Computed values

Task: estimate the r²SCAN+rVV10 result for NbMo3O8 (space group P1, triclinic).
Answer: cell volume (Z = 1) 133.3 Å³